r²SCAN predicts that GaGdF6 (R-3) has a net magnetic moment of 7.00 μB/formula unit.
r²SCAN+rVV10 predicts that Zr3Ti3Mo4Te3Se7S10 (P3) has a magnetic moment per formula unit of 0.00 μB.
r²SCAN+U predicts that CrKCs2F6 (Fm-3m) (remark: the magnetic order is undecided) has a net magnetic moment per formula unit of 3.0 μB.
r²SCAN+rVV10 gives Sn2YS3Cl (Cm) a total spin moment of 0.00 μB per formula unit.
r²SCAN+rVV10 predicts that Nb5O8F7 (C2/m) (remark: the magnetic order is undecided) has a magnetic moment of 0.07 μB per formula unit.
r²SCAN predicts that Ga2Sc2Sr3BaO10 (P-62c) has a magnetic moment per formula unit of 0.00 μB.
r²SCAN gives CuYBaO3 (C2/c) a total magnetic moment per formula unit of 0.00 μB.
r²SCAN+U gives GaMnBiO5 (P-1) (remark: the magnetic order is undecided) a net moment of 3.00 μB/formula unit.
r²SCAN gives Co4Mn2NbTi (R-3m) a magnetic moment of 11.06 μB/formula unit.
GGA-PBEsol gives CrCd2O4 (I4/mmm) (remark: another spin order may be lower) a total magnetic moment of 1.91 μB/formula unit.
r²SCAN predicts that Ba2NdSbO6 (R-3) (remark: 4f moments left out) has a total spin moment of 0.00 μB/formula unit.
revTPSS gives FeNi5 (P-6m2) (remark: another spin order may be lower) a total magnetic moment of 5.90 μB/formula unit.